We ran r2SCAN on Co8 Ta1 Ti1 W2 [P3m1] and found that its calculated bandgap is 0.00 eV. When In1 Sb2 Te1 [P1̄] (under biaxial strain of -1.5% in the (010) plane, other dimensions fixed) is calculated with PBEsol, the wavenumber of the lowest-lying optical phonon at the Brillouin zone centre (negative if imaginary) is 35.09 cm-1. When hafnium ditelluride (HfTe₂) [P6₃mc] (at 1.5 GPa) is calculated with LDA (VWN), the mean density of states in a window of roughly ±0.2 eV centred on E_F is 0.312 states/eV per atom. We ran r²SCAN+U on Ba5V5O14 [C2] and found that its linear pressure coefficient of E_g is 14.5 meV/GPa, its calculated ∂E_g/∂(ln V) is -1.51 eV, its calculated V(∂E_g^dir/∂V) is -1.49 eV, its slope of ln(magnetic moment) vs. ln(volume) is 0.13 and its bulk modulus (K) is 104 GPa.